At the DFT-r2SCAN level, the strontium ruthenium silicide SrRu₂Si (space group No. 11) shows a volume of the conventional unit cell of 1053 Å³ and a number of atoms in the cell of 48. According to DFT-r2SCAN, the strontium palladium copper phosphide Sr₂PdCuP₂ (space group No. 187) has a volume of the conventional unit cell of 128.5 Å³, a number of formula units Z of 1 and a volume per atom of 21.41 Å³. At the PET-OMat-S (machine-learned potential) level, Ti4CrFe3 (space group P4/mmm) shows a volume of the conventional unit cell of 105.8 Å³ and a number of formula units Z of 1. According to MACE-MPA-0 (machine-learned potential), Cd2SeTe (space group P3m1) has a volume of the conventional unit cell of 134.0 Å³ and a number of formula units Z of 1. According to PET-OMAD-S (machine-learned potential), Al₃B₂P₅ (space group No. 44) has a volume of the conventional unit cell (Z = 2) of 328.6 Å³. At the BEEF-vdW level, Li₂SrSiO₄ (space group No. 152) shows a volume of the conventional unit cell (Z = 3) of 281.3 Å³. At the r2SCAN+U level, the lithium calcium iron oxide LiCa₃FeO₆ (space group No. 167) shows a volume of the conventional unit cell (hexagonal axes, Z = 6) of 744.5 Å³. At the DFT-PBEsol level, the scandium indium nitride ScInN₂ (space group No. 59) shows a volume of the conventional unit cell of 94.62 Å³ and a number of formula units Z of 2. According to DFT-r2SCAN, the potassium sodium manganese arsenide KNa₂Mn₃As₃ (space group No. 129) has a volume of the conventional unit cell (Z = 2) of 394.7 Å³ and a volume per atom of 21.93 Å³. According to DFT-PBEsol, SrCa₂NAs (space group No. 123) has a volume of the conventional unit cell (5 atoms) of 112.2 Å³ and a volume per atom of 22.44 Å³. At the PBE+D3(BJ) level, MoWS2Se2 (space group P3m1) shows a volume of the conventional unit cell of 222.4 Å³ and a number of formula units Z of 2. At the DFT-r2SCAN level, the potassium sodium magnesium fluoride KNa₃Mg₄F₁₂ (space group No. 204) shows a volume of the conventional unit cell of 462.4 Å³ and a number of formula units Z of 2. At the PBE+D3(BJ) level, LaSbN₂Br₂ (space group No. 25) shows a volume of the conventional unit cell (6 atoms) of 143.0 Å³ and a volume per atom of 23.84 Å³. According to PET-OMat-S (machine-learned potential), Ta₅MoC₃N₃ (space group No. 156) has a volume of the conventional unit cell (12 atoms) of 129.8 Å³. According to GFN1-xTB (tight binding), ordered InP₀.₅As₀.₅ (space group No. 156) has a volume of the conventional unit cell of 218.2 Å³ and a number of atoms in the cell of 8. At the MACE-MPA-0 (machine-learned potential) level, the strontium zirconium niobium oxide Sr₂ZrNbO₆ (space group No. 123) shows a volume of the conventional unit cell of 141.9 Å³, a number of formula units Z of 1 and a volume per atom of 14.19 Å³.